According to r²SCAN, Ti3SnO8 (#71) has a formation energy from the elements of -2.9 eV atom⁻¹.
At the PBEsol level, Sc3RhIn3Si2 (#189) shows a formation energy from the elements of -0.6 eV atom⁻¹.
According to optB88-vdW, Na2CuPS4 (#82) (remark: doubtful: it includes the strain energy of another functional's geometry) has a formation energy from the elements of -0.8 eV atom⁻¹.
According to r²SCAN, Y2CoIn8 (#123) has a formation energy from the elements of -0.4 eV atom⁻¹.
At the HSE06 level, Co2Pd2Ni3 (#8) (remark: doubtful: it includes the strain energy of another functional's geometry) shows a formation energy from the elements of -0.2 eV atom⁻¹.
At the r2SCAN+rVV10 level, Cs8PaO6 (#148) shows a formation energy from the elements of -1.9 eV atom⁻¹.
According to HSE06, MgZr2Pt9 (#123) has a formation energy from the elements of -1.1 eV atom⁻¹.
At the r²SCAN level, ZrTiSb (Pnma) shows a formation energy from the elements of -0.7 eV atom⁻¹.
At the TM level, TiNb2CN2 (#107) shows a formation energy from the elements of -1.2 eV atom⁻¹.
At the PBEsol level, MoO3-II (P21/m) shows a formation energy from the elements of -1.9 eV atom⁻¹. Experimentally, MoO3 (orthorhombic, Pnma) has a formation enthalpy of -745 kJ/mol (298 K).
At the optB88-vdW level, BeCdZn2S4 (#160) (remark: doubtful: it includes the strain energy of another functional's geometry) shows a formation energy from the elements of -0.9 eV atom⁻¹.
At the HSEsol level, trirutile NiTa2O6 shows a formation energy from the elements of -2.7 eV atom⁻¹.
At the r2SCAN+rVV10 level, YBiSnO6 (#163) shows a formation energy from the elements of -2.1 eV atom⁻¹.
At the r2SCANh level, InSbSe (#164) shows a formation energy from the elements of -0.5 eV atom⁻¹.
According to r²SCAN, YAg2Zn4 (#139) has a formation energy from the elements of -0.2 eV atom⁻¹.
According to r2SCAN+rVV10, RaLa2Br8 (#12) has a formation energy from the elements of -2.3 eV atom⁻¹.
According to r²SCAN, BaSrRu4Ge2AsP (#38) has a formation energy from the elements of -0.7 eV atom⁻¹.
At the r²SCAN level, Ti2PdB2 (Cmmm) shows a formation energy from the elements of -0.9 eV atom⁻¹.
At the r2SCAN+rVV10 level, Cs2Cd2Te3 (#19) shows a formation energy from the elements of -0.9 eV atom⁻¹.
At the r²SCAN level, Hf3Sb3H (Cmcm) (no spin) shows a formation energy from the elements of -0.6 eV atom⁻¹.
According to OFR2, TaOs2In (Fm-3m) has a formation energy from the elements of -0.1 eV atom⁻¹.
At the r²SCAN level, BaPdAuGa2 (#129) shows a formation energy from the elements of -0.6 eV atom⁻¹.
According to MACE-MPA-0 (machine-learned potential), Mg4ScAg (P4/mmm) has a formation energy from the elements of -0.1 eV atom⁻¹.
According to r²SCAN, Sr2PdGe2 (C2/m) has a formation energy from the elements of -0.7 eV atom⁻¹.